Simulation summary

[r²SCAN] Y5PtS4 (I4/mmm): CIELAB lightness L* = 70, redness (a*) = 9, CIELAB yellow-blue coordinate b* = 30, C* = 31
[r2SCAN+rVV10] Ag4Te2SeS5 (Amm2): CIELAB lightness L* = 64, redness (a*) = 0.00, CIELAB yellow-blue coordinate b* = -4, C* = 4
[r2SCAN+rVV10] Y4BiTe2Se (P2/m): CIELAB lightness L* = 58, redness (a*) = 1, CIELAB yellow-blue coordinate b* = 0.00, C* = 1
[r²SCAN] HfAg4Zn5 (P4/mmm): CIELAB lightness L* = 84, redness (a*) = 8, CIELAB yellow-blue coordinate b* = 14, C* = 16
[r²SCAN] AuZnIn (F-43m): CIELAB lightness L* = 87, redness (a*) = 8, CIELAB yellow-blue coordinate b* = 7, C* = 11
[r2SCAN+rVV10] La2GeBi (Cmcm): CIELAB lightness L* = 70, redness (a*) = 1, CIELAB yellow-blue coordinate b* = -1, C* = 2
[r²SCAN] BaAu2ZnAl (I-4m2): CIELAB lightness L* = 84, redness (a*) = 1, CIELAB yellow-blue coordinate b* = 0.00, C* = 1
[r²SCAN] LaPd4P2 (P42/mnm): CIELAB lightness L* = 75, redness (a*) = 3, CIELAB yellow-blue coordinate b* = 0.00, C* = 3
[r²SCAN] SrCu9Ga4 (I4/mcm): CIELAB lightness L* = 81, redness (a*) = -3, CIELAB yellow-blue coordinate b* = -1, C* = 3
[r²SCAN] Sc4SbP2 (Cmcm): CIELAB lightness L* = 70, redness (a*) = -4, CIELAB yellow-blue coordinate b* = -2, C* = 4
[r²SCAN] YAgAl2 (Cmcm): CIELAB lightness L* = 80, redness (a*) = 0.00, CIELAB yellow-blue coordinate b* = 3, C* = 3
[r2SCAN+rVV10] Sr2GaBi4 (I4/mmm): CIELAB lightness L* = 88, redness (a*) = 0.00, CIELAB yellow-blue coordinate b* = 2, C* = 2
[r²SCAN] LaNi2 (I41/amd): CIELAB lightness L* = 81, redness (a*) = -1, CIELAB yellow-blue coordinate b* = 3, C* = 3
[r²SCAN] Ba2SnGe2 (Cmmm): CIELAB lightness L* = 70, redness (a*) = -1, CIELAB yellow-blue coordinate b* = 0.00, C* = 1
[r²SCAN] C15 TbMn2 (Fd-3m): CIELAB lightness L* = 76, redness (a*) = 4, CIELAB yellow-blue coordinate b* = 1, C* = 4
[r2SCAN+rVV10] AuTe2Br (Cm): CIELAB lightness L* = 74, redness (a*) = 3, CIELAB yellow-blue coordinate b* = 1, C* = 3